Calculated properties

| Compound | Space group | Case | Theory | Remark | Surface energy [J/m²] |
|---|---|---|---|---|---|
| SrIr2B2 | Fddd | (111) surface, ending in Sr over B | r²SCAN | - | 1.30 |
| Ca2LaAg2Al7 | R-3m | (0001) surface, ending in half a plane of Al over Ca | r²SCAN | - | 1.01 |
| ordered Zr₁.₅Ti₁.₅W₂Se₃S₇ | P3, no. 143 | (0001) facet | r²SCAN+rVV10 | - | 0.15 |
| Ba₈IrO₂ | C2/m, no. 12 | (010) facet, terminated by 2 Ba over Ba₄IrO₂ | r²SCAN+rVV10 | - | 0.30 |
| Ga₄Al₂AsSb₅ | C2, no. 5 | (100) facet, film 12.8 angstroms in thickness | r²SCAN+D3(BJ)-ATM | doubtful: it includes the strain energy of another functional's geometry | 0.72 |
| AgCuAl₃ | P3̄m1, no. 164 | (101̄0) facet, film 11.0 angstroms in thickness | BLYP | doubtful: it includes the strain energy of another functional's geometry | 0.59 |
| AgSn2Se3 | P-3m1 | (01-13) surface | r²SCAN+rVV10 | perhaps lowered by a distortion | 0.40 |
| Cu₂MgO₄ | I4₁/amd, no. 141 | (103) facet | r²SCAN | - | 1.07 |
| KNa₂Sb | Fm3̄m, no. 225 | (110) facet | r²SCAN+rVV10 | - | 0.49 |
| Nb₂RuB₂ | P4/mnc, no. 128 | (110) facet | r²SCAN | - | 3.07 |
| Sn3As4 | P-43m | (100) surface | r²SCAN | - | 0.44 |
| SmCoSi₂ | Cmcm, no. 63 | (100) facet, spin-paired calculation | r²SCAN | - | 1.74 |
| Sr₂NiPd₃ | R3̄m, no. 166 | (011̄2) facet, spin-paired calculation | r²SCAN | - | 1.02 |
| YZr2O5Cl | P21/c | (100) surface | GGA-PBEsol | - | 0.06 |
| NdRu₂P₂ | I4/mmm, no. 139 | (001) facet, terminated by half a layer of Nd over P | r²SCAN | - | 1.09 |
| vacancy-ordered double perovskite caesium hafnium iodide | - | (331) facet, terminated by 2 I (out of CsI₃) over CsI (out of CsI₃) and Hf | r²SCAN+rVV10 | - | 0.17 |
| Sc₃SiS₂ | Immm, no. 71 | (103) facet, terminated by Sc₃SiS₂ over Sc₃SiS₂ | r²SCAN | - | 0.74 |
| ZrTaRu2SbTe | P-4m2 | (113) surface | r²SCAN | - | 1.78 |
| Ag2In5Sn | Cm | (010) surface, 6.4 Å film | r²SCAN | doubtful: it includes the strain energy of another functional's geometry | 0.30 |
| Ca2As2O7 | Fd-3m | (100) surface | r²SCAN | - | 1.01 |
| SrPd₂Al₉ | I4₁/amd, no. 141 | (110) facet, terminated by half a layer of SrAl over 2 Al | r²SCAN | - | 0.98 |
| Li₂ZnBr₄ (lithium tetrabromozincate) | Pnma, no. 62 | (120) facet | r²SCAN+rVV10 | - | 0.27 |
| ordered TeBr₀.₅Cl₀.₅ | C2/m, no. 12 | (203̄) facet | r²SCAN+rVV10 | - | 0.16 |
| BaZnSiO₄ (barium zinc orthosilicate) | P6₃, no. 173 | (101̄0) facet | r²SCAN | - | 0.99 |
| Cu2CdSiS4 | Pmn21 | (010) surface | r²SCAN+rVV10 | - | 0.39 |
| Mg6AgAl | I4/mmm | (100) surface, 11.2 Å film | HSE | doubtful: it includes the strain energy of another functional's geometry | 0.78 |
| Fe₈Co₃Pt | I4/mmm, no. 139 | (114) facet | r²SCAN | - | 2.56 |
| MgSb₂ | Immm, no. 71 | (011) facet | r²SCAN+rVV10 | - | 0.44 |
| ordered Li₆Mg₀.₂₅Zn₁.₇₅P | P3m1, no. 156 | (022̄1) facet | r²SCAN | - | 0.61 |
| NiP (nickel monophosphide) | Pbca, no. 61 | (001) facet, spin-paired calculation | r²SCAN | - | 0.95 |
| ordered MgSnAs₀.₅P₁.₅ | C2, no. 5 | (210) facet | r²SCAN+rVV10 | - | 0.90 |
| Dy₃Cu₂Ga₃ | Cmcm, no. 63 | (041) facet | r²SCAN | - | 1.22 |